compound & space group & case & theory & remark & formation energy ΔEf with the Fermi level at the center of the bandgap [eV] \\
\hline
ZnSn2O5 & Cmcm & Zn on Sn's site, in the growth that favours it most & r²SCAN with HSE06 band edges & further charges may be stable & 2.21 \\
AlGa3N4 & P-43m & substitutional silicon impurity at the aluminum site, growth conditions most conducive to defect formation & r²SCAN with HSE06 band edges & - & -0.58 \\
beta-K2CO3 & C2/c & Na on K's site, site 4a at 0 0 0, in the growth that favours it most & r²SCAN with HSE06 band edges & - & -0.04 \\
AgDy3GeS7 & P6_3 & hydrogen interstitial, growth conditions most conducive to defect formation & r²SCAN with HSE06 band edges & - & 1.75 \\
8H-SiC & - & substitutional aluminum impurity at the silicon site, 2b site (1/3, 2/3, 0.75), under the growth conditions most favorable for the defect & r²SCAN with HSE06 band edges & further charges may be stable & 0.85 \\
InMg2CuS4 & I-42m & magnesium antisite on the copper site, growth conditions most conducive to defect formation & r²SCAN with HSE06 band edges & further charges may be stable & -0.02 \\
CuLa3SiS7 & P6_3 & copper-site vacancy, growth conditions most conducive to defect formation & r²SCAN with HSE06 band edges & further charges may be stable & -0.01 \\
Cs2PdN12 & P2_1/c & substitutional phosphorus impurity at the nitrogen site, 4e (0.16, 0.68, 0.63), μi from equilibrium with the host's decomposition phases & r²SCAN with HSE06 band edges & further charges may be stable & 2.26 \\
Ba3P2Se8 & P21/c & Br on Se's site, site 4e at 0.12 0.55 0.15, in the growth that favours it most & r²SCAN+rVV10 with HSE06 band edges & - & 1.47 \\
SrSn2Cl6·5H2O & C2/c & In on Sn's site, in equilibrium with the phases into which the crystal would decompose & r²SCAN+rVV10 with HSE06 band edges & - & 0.83 \\
ScAgSe2 & P-3m1 & substitutional strontium impurity at the silver site, growth conditions most conducive to defect formation & r²SCAN with HSE06 band edges & - & 1.15 \\
Ta2Bi2CaO9 & Cmc2_1 & calcium-site vacancy, growth conditions most conducive to defect formation & r²SCAN with HSE06 band edges & - & 0.60 \\